Calculated properties

crystal, space group, functional, result
Ca3Zn2Si2, C2/m, r2SCAN, electric field gradient (EFG) Vzz at zinc nuclei 11.1 ×10²¹ V/m²; (Vxx − Vyy)/Vzz at the Zn site 0.21; magnitude of CQ(Zn) 32.9 MHz; max. NQR freq. (Zn) 9.77 MHz; electric field gradient (EFG) Vzz at silicon nuclei 4.19 ×10²¹ V/m²; (Vxx − Vyy)/Vzz at the Si site 0.21
Co-Mo-Ga compound Co2MoGa, "P4/mmm, tetragonal", r2SCAN, electric field gradient (EFG) Vzz at cobalt nuclei 0.81 ×10²¹ V/m²; (Vxx − Vyy)/Vzz at the Co site 0.00; magnitude of CQ(Co) 8.24 MHz; max. NQR freq. (Co) 1.77 MHz; electric field gradient (EFG) Vzz at molybdenum nuclei 3.93 ×10²¹ V/m²; (Vxx − Vyy)/Vzz at the Mo site 0.00
K2Cr2TiS6 (potassium chromium titanium sulfide), "C2/m, monoclinic", r2SCAN, electric field gradient (EFG) Vzz at potassium nuclei -3.07 ×10²¹ V/m²; (Vxx − Vyy)/Vzz at the K site 0.04; magnitude of CQ(K) 4.48 MHz; max. NQR freq. (K) 2.24 MHz; electric field gradient (EFG) Vzz at chromium nuclei -0.62 ×10²¹ V/m²; (Vxx − Vyy)/Vzz at the Cr site 0.62
Tb5Ge3C, "P6_3/mcm, hexagonal", r2SCAN, electric field gradient (EFG) Vzz at germanium nuclei 9.95 ×10²¹ V/m²; (Vxx − Vyy)/Vzz at the Ge site 0.19; magnitude of CQ(Ge) 47.1 MHz; max. NQR freq. (Ge) 7.83 MHz; electric field gradient (EFG) Vzz at carbon nuclei -1.20 ×10²¹ V/m²; (Vxx − Vyy)/Vzz at the C site 0.00
InAcTeO6, "P-31c, trigonal", r2SCAN, electric field gradient (EFG) Vzz at indium nuclei 6.36 ×10²¹ V/m²; (Vxx − Vyy)/Vzz at the In site 0.00; magnitude of CQ(In) 119 MHz; max. NQR freq. (In) 19.8 MHz; electric field gradient (EFG) Vzz at actinium nuclei -17.1 ×10²¹ V/m²; (Vxx − Vyy)/Vzz at the Ac site 0.00
Ca7GeN6, "Pbcn, orthorhombic", r2SCAN, electric field gradient (EFG) Vzz at germanium nuclei 1.06 ×10²¹ V/m²; (Vxx − Vyy)/Vzz at the Ge site 0.89; magnitude of CQ(Ge) 5.03 MHz; max. NQR freq. (Ge) 0.782 MHz
GdYO2 (gadolinium yttrium oxide), "R-3m, rhombohedral", r2SCAN, electric field gradient (EFG) Vzz at oxygen nuclei -2.22 ×10²¹ V/m²; (Vxx − Vyy)/Vzz at the O site 0.04; magnitude of CQ(O) 1.37 MHz; max. NQR freq. (O) 0.411 MHz
Zr-Cu-In compound Zr2Cu2In, "Cmmm, orthorhombic", r2SCAN, electric field gradient (EFG) Vzz at zirconium nuclei -4.06 ×10²¹ V/m²; (Vxx − Vyy)/Vzz at the Zr site 0.53; magnitude of CQ(Zr) 17.3 MHz; max. NQR freq. (Zr) 4.94 MHz; electric field gradient (EFG) Vzz at copper nuclei 4.06 ×10²¹ V/m²; (Vxx − Vyy)/Vzz at the Cu site 0.64
K2NaBiSb2 (potassium sodium bismuth antimonide), "Ibam, orthorhombic", r2SCAN+rVV10, electric field gradient (EFG) Vzz at antimony nuclei -26.9 ×10²¹ V/m²; (Vxx − Vyy)/Vzz at the Sb site 0.82; magnitude of CQ(Sb) 353 MHz; max. NQR freq. (Sb) 96.2 MHz
CsLi2Br3, Immm, r2SCAN+rVV10, electric field gradient (EFG) Vzz at cesium nuclei 3.93 ×10²¹ V/m²; (Vxx − Vyy)/Vzz at the Cs site 0.01; magnitude of CQ(Cs) 0.326 MHz; max. NQR freq. (Cs) 0.070 MHz; electric field gradient (EFG) Vzz at lithium nuclei -0.034 ×10²¹ V/m²; (Vxx − Vyy)/Vzz at the Li site 0.72
Gd2ZnSb4 (gadolinium zinc antimonide), "P-4m2, tetragonal", r2SCAN+rVV10, electric field gradient (EFG) Vzz at gadolinium nuclei 5.26 ×10²¹ V/m²; (Vxx − Vyy)/Vzz at the Gd site 0.96; magnitude of CQ(Gd) 162 MHz; max. NQR freq. (Gd) 92.3 MHz; electric field gradient (EFG) Vzz at zinc nuclei 1.06 ×10²¹ V/m²; (Vxx − Vyy)/Vzz at the Zn site 0.00
NaPmS2 (sodium promethium sulfide), "R-3m, rhombohedral", r2SCAN, electric field gradient (EFG) Vzz at sodium nuclei -0.044 ×10²¹ V/m²; (Vxx − Vyy)/Vzz at the Na site 0.00; magnitude of CQ(Na) 0.110 MHz; max. NQR freq. (Na) 0.055 MHz; electric field gradient (EFG) Vzz at sulfur nuclei -0.044 ×10²¹ V/m²; (Vxx − Vyy)/Vzz at the S site 0.00
PbHg3F8 (lead mercury fluoride), "Pm-3m, cubic", r2SCAN, electric field gradient (EFG) Vzz at lead nuclei 0.00 ×10²¹ V/m²; electric field gradient (EFG) Vzz at fluorine nuclei -2.52 ×10²¹ V/m²; (Vxx − Vyy)/Vzz at the F site 0.00
TlGeAsTe3, "P2_1/m, monoclinic", r2SCAN+rVV10, electric field gradient (EFG) Vzz at arsenic nuclei -4.06 ×10²¹ V/m²; (Vxx − Vyy)/Vzz at the As site 0.39; magnitude of CQ(As) 30.5 MHz; max. NQR freq. (As) 15.6 MHz
Sc3RhGa2AlGe2, Amm2, r2SCAN, electric field gradient (EFG) Vzz at rhodium nuclei -3.39 ×10²¹ V/m²; (Vxx − Vyy)/Vzz at the Rh site 0.68; electric field gradient (EFG) Vzz at gallium nuclei -8.26 ×10²¹ V/m²; (Vxx − Vyy)/Vzz at the Ga site 0.45; magnitude of CQ(Ga) 34.2 MHz; max. NQR freq. (Ga) 17.6 MHz
Ca2Pt4Zn3In, P-4m2, r2SCAN, electric field gradient (EFG) Vzz at calcium nuclei 1.01 ×10²¹ V/m²; (Vxx − Vyy)/Vzz at the Ca site 0.20; magnitude of CQ(Ca) 0.995 MHz; max. NQR freq. (Ca) 0.212 MHz; electric field gradient (EFG) Vzz at indium nuclei -1.29 ×10²¹ V/m²; (Vxx − Vyy)/Vzz at the In site 0.00
Li2TlRhF6, C2/c, r2SCAN, electric field gradient (EFG) Vzz at rhodium nuclei -2.26 ×10²¹ V/m²; (Vxx − Vyy)/Vzz at the Rh site 0.08
GaCu2BS4, "I-4, tetragonal", r2SCAN, electric field gradient (EFG) Vzz at gallium nuclei -1.55 ×10²¹ V/m²; (Vxx − Vyy)/Vzz at the Ga site 0.00; magnitude of CQ(Ga) 6.41 MHz; max. NQR freq. (Ga) 3.20 MHz; electric field gradient (EFG) Vzz at boron nuclei 0.00 ×10²¹ V/m²; electric field gradient (EFG) Vzz at sulfur nuclei 9.39 ×10²¹ V/m²
Ag2BeSnS4 (silver beryllium tin sulfide), "I-42m, tetragonal", r2SCAN, electric field gradient (EFG) Vzz at tin nuclei 5.68 ×10²¹ V/m²; (Vxx − Vyy)/Vzz at the Sn site 0.00; electric field gradient (EFG) Vzz at sulfur nuclei 12.9 ×10²¹ V/m²; (Vxx − Vyy)/Vzz at the S site 0.67; magnitude of CQ(S) 21.6 MHz; max. NQR freq. (S) 11.6 MHz
Sc2IrGe (scandium iridium germanide), "P2_1/m, monoclinic", r2SCAN, electric field gradient (EFG) Vzz at germanium nuclei 14.2 ×10²¹ V/m²; (Vxx − Vyy)/Vzz at the Ge site 0.08; magnitude of CQ(Ge) 67.3 MHz; max. NQR freq. (Ge) 11.2 MHz
Mo-Cr-Pd compound MoCrPd6, "P4/mmm, tetragonal", r2SCAN, electric field gradient (EFG) Vzz at chromium nuclei -1.18 ×10²¹ V/m²; (Vxx − Vyy)/Vzz at the Cr site 0.00; magnitude of CQ(Cr) 4.26 MHz; max. NQR freq. (Cr) 2.13 MHz
Zr5Ga2Si, I4/mcm, r2SCAN, electric field gradient (EFG) Vzz at gallium nuclei -4.62 ×10²¹ V/m²; (Vxx − Vyy)/Vzz at the Ga site 0.68; magnitude of CQ(Ga) 19.1 MHz; max. NQR freq. (Ga) 10.3 MHz; electric field gradient (EFG) Vzz at silicon nuclei 0.76 ×10²¹ V/m²; (Vxx − Vyy)/Vzz at the Si site 0.00
Ta-Pt-Al compound TaPtAl, "I4mm, tetragonal", r2SCAN, electric field gradient (EFG) Vzz at tantalum nuclei 13.5 ×10²¹ V/m²; (Vxx − Vyy)/Vzz at the Ta site 0.00; magnitude of CQ(Ta) 1037 MHz; max. NQR freq. (Ta) 222 MHz; electric field gradient (EFG) Vzz at aluminum nuclei -0.99 ×10²¹ V/m²; (Vxx − Vyy)/Vzz at the Al site 0.00
fergusonite ytterbium niobate, -, r2SCAN, electric field gradient (EFG) Vzz at niobium nuclei -9.19 ×10²¹ V/m²; (Vxx − Vyy)/Vzz at the Nb site 0.57; magnitude of CQ(Nb) 71.1 MHz; max. NQR freq. (Nb) 11.5 MHz
BaRuGe2 (barium ruthenium germanide), "P2_1/m, monoclinic", r2SCAN, electric field gradient (EFG) Vzz at barium nuclei -2.22 ×10²¹ V/m²; (Vxx − Vyy)/Vzz at the Ba site 0.16; magnitude of CQ(Ba) 12.7 MHz; max. NQR freq. (Ba) 6.36 MHz; electric field gradient (EFG) Vzz at ruthenium nuclei -1.68 ×10²¹ V/m²; (Vxx − Vyy)/Vzz at the Ru site 0.55
Ru-Pt-Zn compound RuPt6Zn, "P4/mmm, tetragonal", r2SCAN, electric field gradient (EFG) Vzz at ruthenium nuclei 1.05 ×10²¹ V/m²; (Vxx − Vyy)/Vzz at the Ru site 0.00; magnitude of CQ(Ru) 11.7 MHz; max. NQR freq. (Ru) 3.50 MHz; electric field gradient (EFG) Vzz at zinc nuclei 0.11 ×10²¹ V/m²; (Vxx − Vyy)/Vzz at the Zn site 0.00
KAuNpS3 (potassium gold neptunium sulfide), "Cmcm, orthorhombic", r2SCAN+rVV10, electric field gradient (EFG) Vzz at potassium nuclei -0.70 ×10²¹ V/m²; magnitude of CQ(K) 1.03 MHz; max. NQR freq. (K) 0.552 MHz
MnCuTlTe2Se, "P2_1/m, monoclinic", r2SCAN+rVV10, electric field gradient (EFG) Vzz at thallium nuclei 5.35 ×10²¹ V/m²; (Vxx − Vyy)/Vzz at the Tl site 0.03; electric field gradient (EFG) Vzz at copper nuclei -1.87 ×10²¹ V/m²; (Vxx − Vyy)/Vzz at the Cu site 0.73; magnitude of CQ(Cu) 9.96 MHz; max. NQR freq. (Cu) 5.41 MHz
Nb-Mn-Al compound Nb3Mn4Al, "P4/mmm, tetragonal", r2SCAN, electric field gradient (EFG) Vzz at aluminum nuclei -0.67 ×10²¹ V/m²; (Vxx − Vyy)/Vzz at the Al site 0.00; magnitude of CQ(Al) 2.36 MHz; max. NQR freq. (Al) 0.708 MHz
K2Na(O2)4, P-1, r2SCAN, electric field gradient (EFG) Vzz at potassium nuclei 0.62 ×10²¹ V/m²; (Vxx − Vyy)/Vzz at the K site 0.71; magnitude of CQ(K) 0.908 MHz; max. NQR freq. (K) 0.490 MHz; electric field gradient (EFG) Vzz at sodium nuclei 0.58 ×10²¹ V/m²; (Vxx − Vyy)/Vzz at the Na site 0.70
NbFeNi14, P4/mmm, r2SCAN, electric field gradient (EFG) Vzz at niobium nuclei -2.09 ×10²¹ V/m²; (Vxx − Vyy)/Vzz at the Nb site 0.00; magnitude of CQ(Nb) 16.1 MHz; max. NQR freq. (Nb) 2.69 MHz; electric field gradient (EFG) Vzz at iron nuclei -0.72 ×10²¹ V/m²; (Vxx − Vyy)/Vzz at the Fe site 0.00
antimony(V) oxide (Sb2O5), "Cmmm, orthorhombic", r2SCAN, electric field gradient (EFG) Vzz at antimony nuclei -12.7 ×10²¹ V/m²; (Vxx − Vyy)/Vzz at the Sb site 0.67; magnitude of CQ(Sb) 167 MHz; max. NQR freq. (Sb) 46.8 MHz